formula & symmetry & theory & mean interband ε2 from 800 to 2500 nm \\
\hline
Rh2GeBi & Pmc21 & r²SCAN & 26 \\
Hf3Se2 & I4/mmm & r2SCAN+rVV10 & 9.3 \\
La$_{2}$Ru$_{2}$Ga & Cmce & r²SCAN & 32 \\
CaYZnIn & P4mm & r²SCAN & 22 \\
TlVF2 & R-3m & r2SCAN+U+rVV10 & 2.9 \\
LaPt4In6 & I-42m & r²SCAN & 15 \\
La4SnSe2S & Imma & r2SCAN+rVV10 & 9.0 \\
LaPtAu$_{11}$ & C2/m & r²SCAN & 43 \\
Rh$_{6}$Zn$_{5}$B & Immm & r²SCAN & 26 \\
Ba3Pt2Bi3 & Cmcm & r2SCAN+rVV10 & 16 \\
Sc4GeCSb & Cmcm & r²SCAN & 17 \\
TiNbMnFe & P4mm & r²SCAN & 39 \\